SrCoSbO5 in C2/c, No. 15 / r²SCAN+U shifted to the HSE06 gap / refractive index at long wavelengths: 1.95 / electronic permittivity: 3.81 / refractive index at 589 nm: 2.02 / birefringence at long wavelengths: 0.108 / birefringence at 589 nm: 0.127 / Abbe number: 17
InF in Pbcm, No. 57 / r²SCAN+rVV10 shifted to the HSE06 gap / refractive index at long wavelengths: 2.81 / electronic permittivity: 7.91 / refractive index at 589 nm: 3.68 / birefringence at long wavelengths: 0.549 / birefringence at 589 nm: 1.557 / onset of direct absorption at 1 per μm: 2.02 eV
Sr2RhIrO8 in P-1, No. 2 / r²SCAN shifted to the HSE06 gap / refractive index at long wavelengths: 2.75 / electronic permittivity: 7.55 / refractive index at 589 nm: 3.14 / birefringence at long wavelengths: 0.700 / birefringence at 589 nm: 1.429 / onset of direct absorption at 1 per μm: 1.19 eV
Rb2KRhF6 in Fm-3m, No. 225 / r²SCAN shifted to the HSE06 gap / refractive index at long wavelengths: 1.50 / electronic permittivity: 2.26 / refractive index at 589 nm: 1.51 / Abbe number: 70 / onset of direct absorption at 1 per μm: 8.18 eV / theoretical onset above band gap: 3.47 eV
NaLiCO3 in P-62m, No. 189 / r²SCAN shifted to the HSE06 gap / refractive index at long wavelengths: 1.51 / electronic permittivity: 2.28 / refractive index at 589 nm: 1.52 / birefringence at long wavelengths: 0.152 / birefringence at 589 nm: 0.160 / Abbe number: 65 [measured: NaLiCO3 (triclinic): size of the birefringence = 0.126 (single crystal, approximate)]
K2ScPuO4 in P2/m, No. 10 / r²SCAN shifted to the HSE06 gap / refractive index at long wavelengths: 2.00 / electronic permittivity: 3.98 / refractive index at 589 nm: 2.14 / birefringence at long wavelengths: 0.204 / birefringence at 589 nm: 0.335 / onset of direct absorption at 1 per μm: 2.40 eV
C10H10Br2N2O3 in P-1, No. 2 / r²SCAN+rVV10 shifted to the HSE06 gap / refractive index at long wavelengths: 1.75 / electronic permittivity: 3.05 / refractive index at 589 nm: 1.79 / birefringence at long wavelengths: 0.307 / birefringence at 589 nm: 0.352 / Abbe number: 25
C11H18CdO10 in P-1, No. 2 / r²SCAN+rVV10 shifted to the HSE06 gap / refractive index at long wavelengths: 1.66 / electronic permittivity: 2.74 / refractive index at 589 nm: 1.68 / birefringence at long wavelengths: 0.230 / birefringence at 589 nm: 0.253 / Abbe number: 33